Simulation summary

AgPd4Te8 (space group F-43m); r2SCAN+rVV10; plasma energy 2.89 eV; Fermi velocity vF (rms) 4.03 ×10⁵ m/s; product of resistivity and mean free path 24.6 ×10⁻¹⁶ Ω m²